Computed values

| crystal | symmetry | functional | result |
|---|---|---|---|
| Nd14O20Se | P-3 | r2SCAN+U | unit cell volume (35 atoms) 566.3 Å³ |
| Si7C7H4 | Amm2 | r2SCAN+rVV10 | unit cell volume (Z = 2) 355.0 Å³; volume per atom 9.860 Å³ |
| KEuPSe4 | P21/m | r2SCANh | unit cell volume 419.9 Å³; number of formula units Z 2 |
| MoCoPd3P5 | P4/nmm | r2SCAN+rVV10 | unit cell volume (20 atoms) 290.4 Å³; volume per atom 14.52 Å³ |